crystal & symmetry & method & result \\
\hline
cesium potassium sulfide CsKS & P4/nmm & PET-MAD-S 1.6+D3(BJ) (machine-learned potential) & unit cell volume (6 atoms) 209.8 Å³ \\
CdIn4As4Se & R3m & r2SCAN+rVV10 & unit cell volume (hexagonal axes, 30 atoms) 846.0 Å³ \\
hafnium nickel silicide HfNi$_2$Si$_2$ & I4/mmm & r2SCAN+rVV10 & unit cell volume 132.5 Å³; number of formula units Z 2 \\
silver aluminum sulfide AgAlS$_2$ & P3m1 & LDA & unit cell volume (4 atoms) 70.13 Å³ \\
intermetallic Au$_5$Ag & Cmmm & EAM (force field) & unit cell volume (12 atoms) 202.5 Å³ \\
AuPbAsO$_4$ & P$\bar{1}$ & PBEsol & unit cell volume (14 atoms) 223.7 Å³ \\
HfZr$_5$C$_3$N$_3$ & Cm & PET-OMAD-S (machine-learned potential) & unit cell volume (Z = 2) 292.3 Å³ \\
Ba2Ga & I4/mmm & vdW-DF2 & unit cell volume (Z = 2) 277.8 Å³ \\
BiSbTe3 & R3m & PBE+D3(BJ) & unit cell volume (hexagonal axes) 487.8 Å³; number of formula units Z 3; volume per atom 32.52 Å³ \\
InSnSiN$_3$ & Pnma & r2SCAN+rVV10 & unit cell volume (Z = 12) 1018 Å³ \\
LiC6 & P6/mmm & r2SCAN & unit cell volume 59.15 Å³; number of formula units Z 1 \\
Sc3Hf11C13 & P2/m & r2SCAN & unit cell volume (54 atoms) 711.2 Å³ \\
CrGeSeTe & R3m & MACE-MPA-0 (machine-learned potential) & unit cell volume (hexagonal axes, Z = 3) 282.0 Å³ \\
potassium barium antimonide K$_5$Ba$_2$Sb$_3$ & I4/mmm & LDA & unit cell volume (Z = 2) 811.2 Å³ \\
bismuth copper sulfide Bi$_5$CuS$_8$ & C2/m & r2SCAN+rVV10 & unit cell volume 677.0 Å³; number of atoms in the cell 28; volume per atom 24.18 Å³ \\
LiO$_3$Br & R3m & r2SCAN & unit cell volume (hexagonal axes) 242.2 Å³; number of formula units Z 3; volume per atom 16.15 Å³ \\
intermetallic CuCo$_3$ & P$\bar{6}$m2 & r2SCAN & unit cell volume 43.69 Å³; number of formula units Z 1 \\
titanium aluminum carbide Ti$_6$Al$_2$C & P$\bar{3}$m1 & r2SCAN & unit cell volume (9 atoms) 138.7 Å³ \\
ordered BeZn$_{0.5}$Cd$_{0.5}$Se$_2$ & Pc & PBEsol & unit cell volume (16 atoms) 328.5 Å³ \\
nickel palladium hydride NiPdH$_2$ & P4/mmm & r2SCAN & unit cell volume (4 atoms) 30.16 Å³ \\
intermetallic Cu$_3$Pd$_3$Au$_6$In$_4$ & Fmmm & r2SCAN & unit cell volume 1069 Å³; number of atoms in the cell 64; volume per atom 16.70 Å³ \\
Bi$_2$O$_2$Se & I4/mmm & PBEsol & unit cell volume (10 atoms) 182.4 Å³ \\
zinc-blende SnGe & - & PET-MAD-S 1.6 (machine-learned potential) & unit cell volume 232.6 Å³; number of formula units Z 4 \\
B3 MgS & - & AFQMC & unit cell volume 180.3 Å³; number of atoms in the cell 8 \\
Mo$_2$Au$_2$CO$_2$ & R$\bar{3}$m & r2SCAN & unit cell volume (hexagonal axes, Z = 6) 543.1 Å³ \\
brownmillerite Ca$_2$Fe$_2$O$_5$ & - & revPBE+D3 & unit cell volume 446.4 Å³; number of formula units Z 4 \\
Ba2BiTaO6 & C2/m & r2SCAN+D3(BJ)-ATM & unit cell volume (Z = 2) 313.3 Å³ \\
Li$_2$CO$_3$ & Cmc2$_1$ & r2SCAN0 & unit cell volume 221.0 Å³; number of formula units Z 4 \\
niobium vanadium sulfide NbVS$_4$ & Pm & r2SCAN+rVV10 & unit cell volume 112.6 Å³; number of formula units Z 1 \\
niobium cobalt telluride NbCoTe$_2$ & P3m1 & LDA & unit cell volume 88.75 Å³; number of atoms in the cell 4; volume per atom 22.19 Å³ \\
Li$_2$Br$_3$O$_2$(ClO$_2$) & Cm & r2SCAN+rVV10 & unit cell volume 402.0 Å³; number of formula units Z 2; volume per atom 20.10 Å³ \\
KHSO$_4$ & P1 & r2SCAN+rVV10 & unit cell volume (Z = 1) 91.21 Å³ \\